Computed values

Calculations on NH4CsBr2 in I4_1/amd, No. 141 with hybrid DFT (HSE06) yield a calculated lowest direct bandgap of 5.19 eV, a calculated band gap including spin-orbit coupling of 5.04 eV and a calculated smallest direct gap including spin–orbit coupling (SOC) of 5.04 eV.
Calculations on RbNaRuO4 in P21/m with hybrid DFT (HSE06) yield a calculated lowest direct bandgap of 2.64 eV.
With hybrid DFT (HSE06), we obtain for Ag2GeO4 in Fddd, No. 70 a calculated lowest direct bandgap of 1.56 eV.
Calculations on chalcopyrite MgGeSb2 with HSEsol yield a calculated lowest direct bandgap of 1.04 eV, a ρ of 4.63 g/cc and a signed distance to the hull of all other phases (positive above) of 89 meV atom⁻¹.
Calculations on Rb2UTaO6 in Fm-3m with hybrid DFT (HSE06) yield a calculated lowest direct bandgap of 3.81 eV.
With hybrid DFT (HSE06), we obtain for WSn3O6 in C2/c, No. 15 a calculated lowest direct bandgap of 2.66 eV, a calculated band gap including spin-orbit coupling of 2.64 eV and a calculated smallest direct gap including spin–orbit coupling (SOC) of 2.64 eV.
With hybrid DFT (HSE06), we obtain for RbGaAs in C2/m a calculated lowest direct bandgap of 1.19 eV and a calculated band gap including spin-orbit coupling of 0.82 eV.
With hybrid DFT (HSE06), we obtain for C13H11CdCl2NO5 in P2_1, No. 4 a calculated lowest direct bandgap of 4.09 eV and a calculated band gap including spin-orbit coupling of 4.07 eV.
Calculations on YbCs2Br2F2 in I4/mmm, No. 139 with hybrid DFT (HSE06) yield a calculated lowest direct bandgap of 2.91 eV, a calculated band gap including spin-orbit coupling of 2.26 eV and a calculated smallest direct gap including spin–orbit coupling (SOC) of 2.26 eV.
Calculations on AlLaBaS4 in P2_1/m, No. 11 with GW (G0W0@r2SCAN) yield a calculated lowest direct bandgap of 3.44 eV, a quasiparticle weight at the valence band maximum of 0.78, a QP weight at the CBM of 0.81, a calculated band gap including spin-orbit coupling of 3.24 eV and a calculated smallest direct gap including spin–orbit coupling (SOC) of 3.44 eV.
Calculations on NpRb2Cs3F9 in P-3m1, No. 164 with DFT (r2SCAN) yield a calculated lowest direct bandgap of 2.03 eV.
With hybrid DFT (HSE06), we obtain for Fe2TlS3 in P2_1/m, No. 11 a calculated lowest direct bandgap of 2.29 eV and a calculated band gap including spin-orbit coupling of 2.26 eV.